{"formula": "chalcopyrite AgAlSe2", "sg": "I-42d", "case": "temperature: 300", "xc": "Boltzmann equation in the hybrid HSE06", "mean lattice thermal conductivity at 300 K by the Boltzmann equation in HSE06 [W/(m K)]": 1.14, "lattice thermal conductivity in its worst direction at 300 K by the Boltzmann equation in HSE06 [W/(m K)]": 1.02, "ratio of the best direction's lattice thermal conductivity to the worst's at 300 K by the Boltzmann equation in HSE06": 1.17, "mean width of the phonons, as a share of their frequency, at 300 K by the Boltzmann equation in HSE06 [%]": 3.94, "share of the lattice thermal conductivity that is tunnelling between modes at 300 K by the Boltzmann equation in HSE06 [%]": 10.30}
{"formula": "Hf-Co-Cu-Au compound Hf6Co4Cu5Au", "sg": "Amm2", "case": "-1.6% [001] uniaxial strain", "xc": "r²SCAN", "density of states within about 0.4 eV of the Fermi level [states/eV per atom]": 0.695, "energy relative to the unstrained cell [meV/atom]": 1.884, "uniaxial stress, positive in tension [GPa]": -2.225}
{"formula": "PbSe(110) (Fm-3m)/GdAlO3(001) (Pnma)", "xc": "r2SCAN+rVV10", "work of separation [J/m²]": 0.63, "shortest distance across [Å]": 2.53, "interface dipole [eV]": -0.11}
{"formula": "NH4ZnBP2O8", "sg": "P-1", "xc": "r²SCAN", "elastic constant (C45) [GPa]": -8.6, "elastic constant (C46) [GPa]": 3.1, "elastic constant (C56) [GPa]": -5.9}
{"formula": "Sc4CB", "sg": "P2/m", "case": "cell parameters taken from Sc4CN", "xc": "DFT-LDA", "density of states within about 0.2 eV of the Fermi level [states/eV per atom]": 1.064}
{"formula": "ScInVCl6", "sg": "P-31c", "xc": "r2SCAN+U+rVV10", "largest spin moment within a sphere [μB]": 2.48}
{"formula": "Fe-Ta-In compound Fe2TaIn", "sg": "Fm-3m", "xc": "r²SCAN", "elastic constant (C11) [GPa]": 238, "elastic constant (C12) [GPa]": 110, "elastic constant (C44) [GPa]": 112}
{"formula": "magnesium palladium silicide Mg5Pd10Si16", "sg": "F-43m", "xc": "r²SCAN", "mean Bader basin volume (Mg) [Å³]": 6.4, "mean Bader basin volume (Pd) [Å³]": 21.5, "mean Bader basin volume (Si) [Å³]": 15.6}
{"formula": "tantalum rhodium silicide TaRhSi", "sg": "Pnma", "xc": "r²SCAN", "permittivity at 633 nm (ε1)": 7.8, "permittivity at 633 nm (ε2)": 28}
{"formula": "SrCu2SiSe2Te2", "sg": "C2", "xc": "PET-MAD-S 1.6 (machine-learned potential)", "bulk modulus [GPa]": 33}
{"formula": "ordered Mg0.75Hg0.25Po", "sg": "P-43m", "xc": "r2SCAN+rVV10", "energy above hull [meV/atom]": 21, "cohesive energy [eV/atom]": 2.54, "density [g/cm³]": 6.26, "formation energy with spin-orbit coupling [eV/atom]": -0.450}
{"formula": "TiNiB4", "sg": "P6/mmm", "xc": "r²SCAN", "colour CIELAB (L*)": 74, "colour CIELAB (a*)": 1, "colour CIELAB (b*)": 3, "colour CIELAB (C*)": 4}
{"formula": "Ag2HgGeO4", "sg": "Fmm2", "xc": "r2SCAN with spin–orbit coupling", "remark": "The undoped crystal's own electrons and holes change the coefficient by 10 μV/K or more up to 10²¹ per cm³ at 300 K, up to 10²¹ at 600 K and up to 10²¹ at 900 K, and the second set's often at heavier doping and lower temperature too. Those values, of which some even have their sign reversed, hang on the overlap, and on giving electrons and holes the same relaxation time. r2SCAN can close a real gap. HSE06 gives these bands a gap of 0.81 eV", "undoped conductivity over relaxation time (300 K) [×10¹⁸ per Ω m s]": 5.4, "undoped conductivity over relaxation time (600 K) [×10¹⁸ per Ω m s]": 9.1, "undoped conductivity over relaxation time (900 K) [×10¹⁸ per Ω m s]": 14}
{"formula": "Sr2CuZn3", "sg": "Fmmm", "xc": "r²SCAN", "resistivity times mean free path along worst axis [×10⁻¹⁶ Ω m²]": 17.6}
{"formula": "sodium chromium vanadium oxide NaCrV2O7", "sg": "C2", "xc": "r2SCAN+U", "distance to the next valence band of its spin [eV]": 0.11}
{"formula": "barium platinum gold germanide Ba2PtAu3Ge4", "sg": "P-4m2", "xc": "r²SCAN", "field gradient Vzz (Ba) [×10²¹ V/m²]": 0.93, "field gradient's asymmetry (Ba)": 0.84, "quadrupole coupling size (Ba) [MHz]": 5.29, "highest NQR line (Ba) [MHz]": 2.94}